r²SCAN gives BiScF6 in R-3, No. 148 a calculated E_g^dir (with SOC) of 4.76 eV.